Calculated properties

Calculations on titanium(II) oxide (TiO) [Fm3̄m] with GFN1-xTB (tight binding) yield a unit cell volume of 81.26 Å³ and a number of formula units Z of 4. Calculations on Mg₃HgTe₂Se₂ [Amm2] with DFT-PBEsol yield a unit cell volume of 481.4 Å³, a number of formula units Z of 2 and a volume per atom of 30.08 Å³. With DFT (LDA), we obtain for SnPb₅S₆ [C2/m] a unit cell volume of 592.9 Å³ and a number of atoms in the cell of 24. Calculations on V₃LaO₆ [C2/m] with r²SCAN+U yield a unit cell volume of 474.4 Å³ and a number of atoms in the cell of 40. Calculations on H₂Cd₂O₂BrCl [P3m1] with DFT-PBEsol yield a unit cell volume of 123.1 Å³ and a number of formula units Z of 1. Calculations on In₅As₄Sb [Imm2] with HISS yield a unit cell volume of 581.2 Å³, a number of formula units Z of 2 and a volume per atom of 29.06 Å³. Calculations on TiWP2 [P-3m1] with SevenNet-l3i5 (machine-learned potential) yield a unit cell volume of 58.53 Å³ and a number of formula units Z of 1. Calculations on platinum(IV) oxide (PtO₂) [R3̄m] with r²SCAN+rVV10 yield a unit cell volume (hexagonal axes) of 106.3 Å³ and a number of formula units Z of 3. Calculations on Sb₂Sr₂CdFe₂O₈ [I4/mmm] with PBE+D3(BJ) yield a unit cell volume (30 atoms) of 416.0 Å³. With DFT-PBEsol, we obtain for GaAl₂InAs₃Sb [Cm] a unit cell volume of 408.7 Å³, a number of formula units Z of 2 and a volume per atom of 25.55 Å³. With PBE0, we obtain for Ni₂TiZrGe₂ [P4̄m2] a unit cell volume of 93.98 Å³ and a number of atoms in the cell of 6. With DFT-PBEsol, we obtain for Ag2ZnPbTe4 [I-4] a unit cell volume of 510.9 Å³ and a number of formula units Z of 2. Calculations on V2Mn2AlC3 [P63/mmc] with DFT-PBEsol yield a unit cell volume of 156.3 Å³ and a number of formula units Z of 2. Calculations on Cd2STe [P3m1] with PET-OMAD-S+D3(BJ) (machine-learned potential) yield a unit cell volume of 225.8 Å³ and a number of atoms in the cell of 8. With MACE-MPA-0+D3(BJ) (machine-learned potential), we obtain for Al₂Mg₂S₃Te₂ [P3̄m1] a unit cell volume (9 atoms) of 214.1 Å³. With DFT-PBEsol, we obtain for CoZrGe₂ [Pmc2₁] a unit cell volume (8 atoms) of 126.1 Å³. With SCAN, we obtain for GaIn₂AlP₄ [Pm] a unit cell volume of 181.9 Å³ and a number of atoms in the cell of 8. Calculations on Hg₂RbAsSe [I4̄m2] with DFT (LDA) yield a unit cell volume (10 atoms) of 323.2 Å³. With r²SCAN+U, we obtain for FeCaF₅ [P2₁/c] a unit cell volume (Z = 4) of 397.6 Å³. Calculations on MgSr2Zn [P4/mmm] with MACE-MPA-0 (machine-learned potential) yield a unit cell volume of 133.2 Å³ and a number of formula units Z of 1. With DFT-r2SCAN, we obtain for Na₄AsH [Cmc2₁] a unit cell volume (Z = 4) of 496.1 Å³ and a volume per atom of 20.67 Å³. Calculations on Sn₂PbSrO₆ [Pmn2₁] with SevenNet-l3i5 (machine-learned potential) yield a unit cell volume of 278.2 Å³ and a number of formula units Z of 2. Calculations on NbNaO₂ [P6₃/mmc] with DFT-r2SCAN yield a unit cell volume of 87.12 Å³ and a number of atoms in the cell of 8. With DFT-PBEsol, we obtain for ZnHg₂MgTe₄ [P4̄m2] a unit cell volume of 259.5 Å³ and a number of atoms in the cell of 8. Calculations on ThP2 [Pnma] with DFT-r2SCAN yield a unit cell volume of 264.1 Å³ and a number of formula units Z of 4. Calculations on uranium mononitride (UN) [R3̄m] with DFT-r2SCAN yield a unit cell volume (hexagonal axes) of 88.80 Å³ and a number of atoms in the cell of 6. With DFT-PBEsol, we obtain for Dy₂O₂Se [P3̄m1] a unit cell volume of 84.13 Å³ and a number of atoms in the cell of 5. With GAM, we obtain for InAlGa₂P₂Bi₂ [Amm2] a unit cell volume of 465.2 Å³, a number of atoms in the cell of 16 and a volume per atom of 29.07 Å³. Calculations on SnCu₄Sr₂Sb₃ [P4̄m2] with DFT-r2SCAN yield a unit cell volume of 222.7 Å³ and a number of atoms in the cell of 10. With PET-OMat-S (machine-learned potential), we obtain for InB₃N₂As₂ [R3m] a unit cell volume (hexagonal axes) of 302.8 Å³, a number of atoms in the cell of 24 and a volume per atom of 12.62 Å³. With DFT-PBE, we obtain for Cr₄PrC₄ [P4₂/n] a unit cell volume of 191.2 Å³, a number of formula units Z of 2 and a volume per atom of 10.62 Å³. With WC, we obtain for Bi₂ScKO₆ [R3] a unit cell volume (hexagonal axes) of 457.3 Å³ and a number of formula units Z of 3.